First-principles data

Crystal	Space group	Theory	Result
hexagonal Zr5NiSb3	#193	r²SCAN	states at the Fermi level per eV per atom of its element (Zr 4d) 0.92; states at the Fermi level per eV per atom of its element (Ni 3d) 0.66; states at the Fermi level per eV per atom of its element (Sb 5s) 0.012; states at the Fermi level per eV per atom of its element (Sb 5p) 0.097
orthorhombic ZnAl5	#38	r²SCAN	states at the Fermi level per eV per atom of its element (Zn 3d) 0.015; states at the Fermi level per eV per atom of its element (Al 3p) 0.26
YRh2Zn10	Fmmm	r²SCAN	states at the Fermi level per eV per atom of its element (Y 4d) 1.15; states at the Fermi level per eV per atom of its element (Rh 4d) 0.61; states at the Fermi level per eV per atom of its element (Zn 3d) 0.011
MoCoIr2	Ama2	r²SCAN	states at the Fermi level per eV per atom of its element (Mo 4d) 0.63; states at the Fermi level per eV per atom of its element (Co 3d) 0.52; states at the Fermi level per eV per atom of its element (Ir 5d) 0.36
tetragonal NdIr4B4	#86	r²SCAN	states at the Fermi level per eV per atom of its element (Nd 5d) 0.29; states at the Fermi level per eV per atom of its element (Ir 5d) 0.36; states at the Fermi level per eV per atom of its element (B 2p) 0.095
KCuAm2S4	Cmcm	r²SCAN	states at the Fermi level per eV per atom of its element (Cu 3d) 0.25; states at the Fermi level per eV per atom of its element (Am 6d) 0.080; states at the Fermi level per eV per atom of its element (Am 5f) 1.61; states at the Fermi level per eV per atom of its element (S 3p) 0.26
tetragonal Ba2IrGa7	#115	r²SCAN	states at the Fermi level per eV per atom of its element (Ba 5d) 0.35; states at the Fermi level per eV per atom of its element (Ir 5d) 0.70; states at the Fermi level per eV per atom of its element (Ga 4s) 0.063; states at the Fermi level per eV per atom of its element (Ga 4p) 0.24
tetragonal BaMg2Ag2	#139	r²SCAN	states at the Fermi level per eV per atom of its element (Ba 5d) 0.73; states at the Fermi level per eV per atom of its element (Ag 4d) 0.023
BaCu2CoSe4	Ama2	r²SCAN	states at the Fermi level per eV per atom of its element (Ba 5d) 0.079; states at the Fermi level per eV per atom of its element (Cu 3d) 0.52; states at the Fermi level per eV per atom of its element (Co 3d) 0.94; states at the Fermi level per eV per atom of its element (Se 4p) 0.65
tetragonal SrIr4Zn8	#139	r²SCAN	states at the Fermi level per eV per atom of its element (Sr 4d) 0.34; states at the Fermi level per eV per atom of its element (Ir 5d) 0.54; states at the Fermi level per eV per atom of its element (Zn 3d) 0.014
Y6IrCu2	Immm	r²SCAN	states at the Fermi level per eV per atom of its element (Y 4d) 0.91; states at the Fermi level per eV per atom of its element (Ir 5d) 0.20; states at the Fermi level per eV per atom of its element (Cu 3d) 0.086
ZrNi2Ir	Pmmn	r²SCAN	states at the Fermi level per eV per atom of its element (Zr 4d) 0.29; states at the Fermi level per eV per atom of its element (Ni 3d) 0.73; states at the Fermi level per eV per atom of its element (Ir 5d) 0.59
tetragonal UAsTe	#129	r²SCAN+rVV10	states at the Fermi level per eV per atom of its element (U 6d) 0.18; states at the Fermi level per eV per atom of its element (U 5f) 1.77; states at the Fermi level per eV per atom of its element (As 4s) 0.021; states at the Fermi level per eV per atom of its element (As 4p) 0.20; states at the Fermi level per eV per atom of its element (Te 5s) 0.006; states at the Fermi level per eV per atom of its element (Te 5p) 0.095
tetragonal SrRhPtSn2	#129	r²SCAN	states at the Fermi level per eV per atom of its element (Sr 4d) 0.39; states at the Fermi level per eV per atom of its element (Rh 4d) 0.34; states at the Fermi level per eV per atom of its element (Pt 5d) 0.23; states at the Fermi level per eV per atom of its element (Sn 5s) 0.038; states at the Fermi level per eV per atom of its element (Sn 5p) 0.39
cubic ScWTcOs	#216	r²SCAN	states at the Fermi level per eV per atom of its element (Sc 3d) 0.087; states at the Fermi level per eV per atom of its element (W 5d) 0.17; states at the Fermi level per eV per atom of its element (Tc 4d) 0.16; states at the Fermi level per eV per atom of its element (Os 5d) 0.11
hexagonal Ca6PdBi2	#189	r²SCAN+rVV10	states at the Fermi level per eV per atom of its element (Ca 3d) 0.33; states at the Fermi level per eV per atom of its element (Pd 4d) 0.047; states at the Fermi level per eV per atom of its element (Bi 6s) 0.006; states at the Fermi level per eV per atom of its element (Bi 6p) 0.16
Hf4NiIr3	I4/mmm	r²SCAN	states at the Fermi level per eV per atom of its element (Hf 5d) 0.65; states at the Fermi level per eV per atom of its element (Ni 3d) 0.88; states at the Fermi level per eV per atom of its element (Ir 5d) 0.48
hexagonal Ti4ZnSnN2	#187	r²SCAN	states at the Fermi level per eV per atom of its element (Ti 3d) 0.92; states at the Fermi level per eV per atom of its element (Zn 3d) 0.020; states at the Fermi level per eV per atom of its element (Sn 5s) 0.034; states at the Fermi level per eV per atom of its element (Sn 5p) 0.23; states at the Fermi level per eV per atom of its element (N 2p) 0.052
Mg5Rh2	P63/mmc	r²SCAN	states at the Fermi level per eV per atom of its element (Rh 4d) 0.33
Hf2Co3Si5	Cmc21	r²SCAN	states at the Fermi level per eV per atom of its element (Hf 5d) 0.40; states at the Fermi level per eV per atom of its element (Co 3d) 0.33; states at the Fermi level per eV per atom of its element (Si 3p) 0.12